First-principles data

Calculations on InPd (P63/mmc, hexagonal) with r²SCAN yield a volume of 20.2 Å³ per atom.